Crystal	Space group	Functional	r2SCAN volume at room temperature including vibrational effects [Å3/atom]
Nd3PS3	R3c, rhombohedral	r2SCAN, at 300 K with vibrations	23.34